Computed values

crystal & space group & method & result \\
\hline
tetragonal PtNiCu2 & I-4m2 & DFT-PBEsol & unit cell volume (Z = 2) 96.75 Å³ \\
monoclinic TaCr2Mo8 & C2/m & r2SCAN+rVV10 & unit cell volume (Z = 2) 330.3 Å³ \\
tetragonal V2Te & P4/nmm & DFT (LDA) & unit cell volume 105.1 Å³; number of formula units Z 2 \\
tetragonal Ba2CuSi2O7 & P-42_1m & DFT-r2SCAN & unit cell volume 366.5 Å³; number of formula units Z 2; volume per atom 15.27 Å³ \\
delafossite silver aluminum oxide & R-3m & WC & unit cell volume (hexagonal axes) 133.5 Å³; number of formula units Z 3 \\
NbC & F-43m & DFT-PBEsol & unit cell volume 110.1 Å³; number of formula units Z 4 \\
trigonal Nb4SSe7 & P3m1 & PBE+D3(BJ) & unit cell volume (12 atoms) 245.5 Å³ \\
alpha-zirconium monosilicide & - & DFT-PBE & unit cell volume (Z = 4) 142.1 Å³ \\
monoclinic manganese(III) sulphate & C2 & r2SCAN+U & unit cell volume 411.4 Å³; number of atoms in the cell 34 \\
tetragonal Mo3Cr5 & P4/mmm & DFT-r2SCAN & unit cell volume 104.0 Å³; number of formula units Z 1; volume per atom 13.00 Å³ \\
monoclinic Y2IrO6 & P2_1/c & r2SCAN+rVV10 & unit cell volume 227.9 Å³; number of formula units Z 2; volume per atom 12.66 Å³ \\
orthorhombic barium monosilicide & Cmcm & DFT-r2SCAN & unit cell volume (Z = 4) 253.0 Å³ \\
In3GaTe2Se2 & P3m1 & PET-OMAD-S+D3(BJ) (machine-learned potential) & unit cell volume 231.2 Å³; number of formula units Z 1 \\
trigonal Ca2H3Br & P-3m1 & SOGGA & unit cell volume 86.09 Å³; number of atoms in the cell 6 \\
triclinic Ga2AlS3Cl3 & P1 & DFT-PBE & unit cell volume (18 atoms) 519.5 Å³; volume per atom 28.86 Å³ \\
Li3AgH4Se4 & P2 & PET-OMat-S (machine-learned potential) & unit cell volume 230.5 Å³; number of formula units Z 1 \\
HfCuNiAl & F-43m & SevenNet-l3i5 (machine-learned potential) & unit cell volume 230.1 Å³; number of formula units Z 4 \\
hexagonal MoWSe4 & P-6m2 & HSE06+D3(BJ) & unit cell volume (6 atoms) 113.3 Å³; volume per atom 18.88 Å³ \\
Ti2CoAl2 & I4mm & DFT-r2SCAN & unit cell volume 144.5 Å³; number of atoms in the cell 10 \\
ZnAl2B6 & P6/mmm & rSCAN & unit cell volume 77.07 Å³; number of atoms in the cell 9; volume per atom 8.563 Å³ \\
orthorhombic Ta5Pd & Cmmm & EAM (force field) & unit cell volume 215.0 Å³; number of atoms in the cell 12; volume per atom 17.92 Å³ \\
rhombohedral SrPtCuZn & R3m & HISS+SOC & unit cell volume (hexagonal axes, Z = 3) 262.3 Å³; volume per atom 21.86 Å³ \\
monoclinic CuAsOSe & P2_1 & DFT-r2SCAN & unit cell volume (Z = 4) 298.2 Å³ \\
Pb2Cd2SnS5 & I4mm & DFT-HSE06 & unit cell volume (20 atoms) 483.6 Å³ \\
hexagonal Ti3VNi3 & P-6m2 & DFT-r2SCAN & unit cell volume (Z = 1) 93.17 Å³ \\
C6H16GeI2P2 & P-1 & r2SCAN+rVV10 & unit cell volume 661.5 Å³; number of formula units Z 2 \\
rhombohedral KPuTeSe & R3m & r2SCAN+rVV10 & unit cell volume (hexagonal axes) 397.9 Å³; number of formula units Z 3 \\
monoclinic In3AlN2As2 & C2 & DFT-PBEsol & unit cell volume 308.8 Å³; number of formula units Z 2 \\
RbCuScF6 & P312 & DFT-r2SCAN & unit cell volume (9 atoms) 154.0 Å³ \\
tetragonal Cs4CrSe4 & I-42m & MACE-MPA-0+D3(BJ) (machine-learned potential) & unit cell volume (18 atoms) 726.7 Å³; volume per atom 40.37 Å³ \\
rhombohedral AcTlSe2 & R-3m & DFT-PBEsol & unit cell volume (hexagonal axes) 394.8 Å³; number of atoms in the cell 12 \\
hexagonal TlHf2GeTe2 & P6_3/mmc & r2SCAN+rVV10 & unit cell volume (Z = 2) 311.5 Å³ \\